Computed values

Compound, Space group, Method, Result
VSb2F8, #15, r²SCAN+U, number of electrons in occupied 3d states per V atom 3.4; mean energy of the filled vanadium 3d states measured from the valence band edge -0.71 eV; number of electrons in occupied 5s states per Sb atom 1.7; mean energy of the filled antimony 5s states measured from the valence band edge -7.90 eV; number of electrons in occupied 5p states per Sb atom 1.1; mean energy of the filled antimony 5p states measured from the valence band edge -6.49 eV
K2RhAgH6, P-3m1, r²SCAN, number of electrons in occupied 1s states per H atom 1.3; mean energy of the filled hydrogen 1s states measured from the valence band edge -2.85 eV
TaV2Ru3, #123, r²SCAN, number of electrons in occupied 5d states per Ta atom 3.9; band center ε_5d − E_F of occupied Ta states -2.47 eV; number of electrons in occupied 3d states per V atom 3.8; band center ε_3d − E_F of occupied V states -3.02 eV; number of electrons in occupied 4d states per Ru atom 7.3; band center ε_4d − E_F of occupied Ru states -3.37 eV
Mg4PdAl, #97, r²SCAN, number of electrons in occupied 4d states per Pd atom 9.6; band center ε_4d − E_F of occupied Pd states -3.60 eV; number of electrons in occupied 3p states per Al atom 3.5; band center ε_3p − E_F of occupied Al states -2.81 eV
MgPd7Te2, #139, r²SCAN, number of electrons in occupied 4d states per Pd atom 9.4; band center ε_4d − E_F of occupied Pd states -2.90 eV; number of electrons in occupied 5s states per Te atom 1.7; band center ε_5s − E_F of occupied Te states -12.69 eV; number of electrons in occupied 5p states per Te atom 4.1; band center ε_5p − E_F of occupied Te states -4.77 eV
La2FeGe3, #69, r²SCAN, number of electrons in occupied 5d states per La atom 2.1; band center ε_5d − E_F of occupied La states -2.26 eV; number of electrons in occupied 4f states per La atom 0.2; band center ε_4f − E_F of occupied La states -1.54 eV; number of electrons in occupied 3d states per Fe atom 6.7; band center ε_3d − E_F of occupied Fe states -2.47 eV
CdS2O6F2, P-3, r²SCAN+rVV10, number of electrons in occupied 4d states per Cd atom 10; mean energy of the filled cadmium 4d states measured from the valence band edge -5.61 eV; number of electrons in occupied 3p states per S atom 1.3; mean energy of the filled sulfur 3p states measured from the valence band edge -6.16 eV; number of electrons in occupied 2p states per O atom 4.9; mean energy of the filled oxygen 2p states measured from the valence band edge -2.83 eV
Tl2InNpBr8, #10, r²SCAN+U, number of electrons in occupied 6s states per Tl atom 1.9; mean energy of the filled thallium 6s states measured from the valence band edge -4.05 eV; number of electrons in occupied 6p states per Tl atom 0.8; number of electrons in occupied 5s states per In atom 0.9; mean energy of the filled indium 5s states measured from the valence band edge -6.46 eV; number of electrons in occupied 5p states per In atom 1.4
Ba2YGeS5, #36, r²SCAN+rVV10, number of electrons in occupied 3p states per S atom 5.0; band center ε_3p − E_F of occupied S states -3.42 eV
C12H8Cl2N2O4S, P-1, r²SCAN+rVV10, number of electrons in occupied 2p states per N atom 2.9; mean energy of the filled nitrogen 2p states measured from the valence band edge -6.43 eV; number of electrons in occupied 3p states per S atom 1.6; mean energy of the filled sulfur 3p states measured from the valence band edge -7.68 eV; number of electrons in occupied 3p states per Cl atom 5.1; mean energy of the filled chlorine 3p states measured from the valence band edge -2.94 eV
AcB2O4Br, #2, r²SCAN, number of electrons in occupied 6d states per Ac atom 1.1; mean energy of the filled actinium 6d states measured from the valence band edge -3.16 eV; number of electrons in occupied 5f states per Ac atom 0.4; mean energy of the filled actinium 5f states measured from the valence band edge -2.72 eV; number of electrons in occupied 2p states per B atom 1.1; mean energy of the filled boron 2p states measured from the valence band edge -6.06 eV
C6H8O4Zn, #13, r²SCAN+rVV10, number of electrons in occupied 3d states per Zn atom 9.9; mean energy of the filled zinc 3d states measured from the valence band edge -3.78 eV; number of electrons in occupied 1s states per H atom 0.7; mean energy of the filled hydrogen 1s states measured from the valence band edge -4.00 eV; number of electrons in occupied 2p states per C atom 2.7; mean energy of the filled carbon 2p states measured from the valence band edge -4.11 eV